With r2SCAN+U, we obtain for CaVF4 [No. 15] a width of the fully spin-polarized energy window below the VBM of 4.85 eV and an energy separation between the spin-up and spin-down conduction band minima of 0.48 eV.
Calculations on TiNb3(PO4)6 [No. 1] with r2SCAN+U yield a width of the fully spin-polarized energy window below the VBM of 3.05 eV and an energy separation between the spin-up and spin-down conduction band minima of 0.03 eV.